Computed values

DFT-r2SCAN predicts that B1 thorium(IV) carbide has an unscreened Drude plasma energy of 3.43 eV, a lowest plasmon energy ħω_pl of 13.67 eV, a solar-weighted absorptance of an optically thick sample of 54 %, a light transmittance τv of a 10 nm layer of 43 % and a mean imaginary part of the interband dielectric function from 800 to 2500 nm of 18.

DFT-r2SCAN gives CuAgIn2 intermetallic (Imm2, orthorhombic) an unscreened Drude plasma energy of 7.34 eV, a minimum unscreened plasma energy over polarizations of 7.15 eV, a lowest plasmon energy ħω_pl of 10.82 eV, a −ε1/ε2 at 633 nm of 0.71, a solar-weighted absorptance of an optically thick sample of 24 % and a light transmittance τv of a 10 nm layer of 18 %.

DFT-r2SCAN gives YPd2Zn4 (P42/mnm) an unscreened Drude plasma energy of 5.25 eV, a minimum unscreened plasma energy over polarizations of 4.69 eV, a lowest plasmon energy ħω_pl of 12.05 eV, a −ε1/ε2 at 633 nm of 0.54, a solar-weighted absorptance of an optically thick sample of 34 % and a light transmittance τv of a 10 nm layer of 30 %.

DFT-r2SCAN predicts that Ba2Ag2Al3 intermetallic (C2/m, monoclinic) has an unscreened Drude plasma energy of 3.41 eV, a minimum unscreened plasma energy over polarizations of 1.56 eV, a lowest plasmon energy ħω_pl of 9.13 eV, a −ε1/ε2 at 633 nm of 0.45, a solar-weighted absorptance of an optically thick sample of 44 % and a light transmittance τv of a 10 nm layer of 45 %.

DFT-r2SCAN gives TiPd6Au2 intermetallic (Fmmm, orthorhombic) an unscreened Drude plasma energy of 4.88 eV, a minimum unscreened plasma energy over polarizations of 4.34 eV, a −ε1/ε2 at 633 nm of 0.15, a solar-weighted absorptance of an optically thick sample of 35 %, a light transmittance τv of a 10 nm layer of 15 % and a hyperbolic bandwidth of 0.00 eV.

DFT-r2SCAN gives the platinum titanium selenide PtTi3Se6 (R-3, rhombohedral) an unscreened Drude plasma energy of 2.08 eV, a minimum unscreened plasma energy over polarizations of 1.99 eV, a lowest plasmon energy ħω_pl of 20.14 eV, a solar-weighted absorptance of an optically thick sample of 54 %, a light transmittance τv of a 10 nm layer of 40 % and a hyperbolic bandwidth of 0.00 eV.

DFT-r2SCAN gives the ruthenium silicide Ru3Si (P4/mmm, tetragonal) an unscreened Drude plasma energy of 5.91 eV, a −ε1/ε2 at 633 nm of 0.37, a solar-weighted absorptance of an optically thick sample of 32 %, a light transmittance τv of a 10 nm layer of 17 % and a mean imaginary part of the interband dielectric function from 800 to 2500 nm of 59.

DFT-r2SCAN predicts that PuB2C (R-3m, rhombohedral) has an unscreened Drude plasma energy of 1.72 eV, a minimum unscreened plasma energy over polarizations of 1.36 eV, a lowest plasmon energy ħω_pl of 17.75 eV, a solar-weighted absorptance of an optically thick sample of 53 %, a light transmittance τv of a 10 nm layer of 30 % and a hyperbolic bandwidth of 0.00 eV.

DFT-r2SCAN gives Y2Pt4GeSi3 (P-4m2) an unscreened Drude plasma energy of 4.97 eV, a minimum unscreened plasma energy over polarizations of 3.58 eV, a lowest plasmon energy ħω_pl of 18.23 eV, a −ε1/ε2 at 633 nm of 0.17, a solar-weighted absorptance of an optically thick sample of 43 % and a light transmittance τv of a 10 nm layer of 37 %.

DFT-r2SCAN predicts that ScZrW4 (F-43m) has an unscreened Drude plasma energy of 4.08 eV, a lowest plasmon energy ħω_pl of 9.64 eV, a solar-weighted absorptance of an optically thick sample of 38 %, a light transmittance τv of a 10 nm layer of 12 % and a mean imaginary part of the interband dielectric function from 800 to 2500 nm of 46.

DFT-r2SCAN predicts that the titanium niobium germanide Ti2NbGe2 (P4/mbm, tetragonal) has an unscreened Drude plasma energy of 3.38 eV, a minimum unscreened plasma energy over polarizations of 3.17 eV, a lowest plasmon energy ħω_pl of 19.18 eV, a solar-weighted absorptance of an optically thick sample of 46 %, a light transmittance τv of a 10 nm layer of 24 % and a hyperbolic bandwidth of 0.00 eV.

DFT-r2SCAN gives Re6RhPt intermetallic (P-6m2, hexagonal) an unscreened Drude plasma energy of 4.92 eV, a minimum unscreened plasma energy over polarizations of 4.55 eV, a solar-weighted absorptance of an optically thick sample of 40 %, a light transmittance τv of a 10 nm layer of 16 %, a hyperbolic bandwidth of 0.00 eV and a mean imaginary part of the interband dielectric function from 800 to 2500 nm of 45.

DFT-r2SCAN gives La2Pd6Al (R-3m) an unscreened Drude plasma energy of 4.20 eV, a minimum unscreened plasma energy over polarizations of 3.53 eV, a lowest plasmon energy ħω_pl of 9.82 eV, a solar-weighted absorptance of an optically thick sample of 48 %, a light transmittance τv of a 10 nm layer of 23 % and a hyperbolic bandwidth of 0.00 eV.

DFT-r2SCAN gives the barium palladium tin antimonide BaPd2SnSb (P4/nmm, tetragonal) an unscreened Drude plasma energy of 4.19 eV, a minimum unscreened plasma energy over polarizations of 2.32 eV, a lowest plasmon energy ħω_pl of 11.44 eV, a −ε1/ε2 at 633 nm of 0.53, a solar-weighted absorptance of an optically thick sample of 42 % and a light transmittance τv of a 10 nm layer of 44 %.

DFT-r2SCAN gives SrRhPdSnSb (P4/nmm, tetragonal) an unscreened Drude plasma energy of 5.00 eV, a lowest plasmon energy ħω_pl of 13.34 eV, a −ε1/ε2 at 633 nm of 0.65, a solar-weighted absorptance of an optically thick sample of 39 %, a light transmittance τv of a 10 nm layer of 49 % and a hyperbolic bandwidth of 0.00 eV.

DFT-r2SCAN gives the iron aluminum germanide Fe2AlGe (Fm-3m, cubic) an unscreened Drude plasma energy of 4.32 eV, a lowest plasmon energy ħω_pl of 20.34 eV, a solar-weighted absorptance of an optically thick sample of 50 %, a light transmittance τv of a 10 nm layer of 24 % and a mean imaginary part of the interband dielectric function from 800 to 2500 nm of 14.

DFT-r2SCAN predicts that the calcium copper arsenide CaCu8As4 (I4/m, tetragonal) has an unscreened Drude plasma energy of 3.40 eV, a minimum unscreened plasma energy over polarizations of 2.57 eV, a lowest plasmon energy ħω_pl of 16.33 eV, a solar-weighted absorptance of an optically thick sample of 51 %, a light transmittance τv of a 10 nm layer of 27 % and a hyperbolic bandwidth of 0.00 eV.

DFT-r2SCAN predicts that the nickel palladium oxide Ni3PdO (Pm-3m, cubic) has an unscreened Drude plasma energy of 2.61 eV, a solar-weighted absorptance of an optically thick sample of 46 %, a light transmittance τv of a 10 nm layer of 25 % and a mean imaginary part of the interband dielectric function from 800 to 2500 nm of 31.

DFT-r2SCAN predicts that the niobium iron boride Nb3FeB7 (Cmcm, orthorhombic) has an unscreened Drude plasma energy of 3.45 eV, a minimum unscreened plasma energy over polarizations of 3.12 eV, a lowest plasmon energy ħω_pl of 23.63 eV, a −ε1/ε2 at 633 nm of 0.30, a solar-weighted absorptance of an optically thick sample of 36 % and a light transmittance τv of a 10 nm layer of 21 %.

DFT-r2SCAN gives Rh2TiAl intermetallic (I4/mmm, tetragonal) an unscreened Drude plasma energy of 4.38 eV, a minimum unscreened plasma energy over polarizations of 1.60 eV, a lowest plasmon energy ħω_pl of 17.32 eV, a solar-weighted absorptance of an optically thick sample of 46 %, a light transmittance τv of a 10 nm layer of 21 % and a hyperbolic bandwidth of 1.07 eV.

DFT-r2SCAN gives ScPdGa intermetallic (Pnma, orthorhombic) an unscreened Drude plasma energy of 4.65 eV, a minimum unscreened plasma energy over polarizations of 3.73 eV, a lowest plasmon energy ħω_pl of 13.26 eV, a −ε1/ε2 at 633 nm of 0.22, a solar-weighted absorptance of an optically thick sample of 42 % and a light transmittance τv of a 10 nm layer of 34 %.

DFT-r2SCAN gives CeCoSi (P4/nmm) an unscreened Drude plasma energy of 2.96 eV, a minimum unscreened plasma energy over polarizations of 2.26 eV, a lowest plasmon energy ħω_pl of 15.13 eV, a −ε1/ε2 at 633 nm of 0.04, a solar-weighted absorptance of an optically thick sample of 47 % and a light transmittance τv of a 10 nm layer of 28 %.

DFT-r2SCAN gives ScCuAl5 intermetallic (P4/mmm, tetragonal) an unscreened Drude plasma energy of 5.30 eV, a minimum unscreened plasma energy over polarizations of 4.09 eV, a lowest plasmon energy ħω_pl of 15.70 eV, a solar-weighted absorptance of an optically thick sample of 39 %, a light transmittance τv of a 10 nm layer of 15 % and a hyperbolic bandwidth of 0.00 eV.

DFT-r2SCAN gives ordered Sr0.5Ca0.5RhN (P-4m2, tetragonal) an unscreened Drude plasma energy of 5.17 eV, a minimum unscreened plasma energy over polarizations of 2.26 eV, a lowest plasmon energy ħω_pl of 10.78 eV, a −ε1/ε2 at 633 nm of 0.65 and a solar-weighted absorptance of an optically thick sample of 42 %.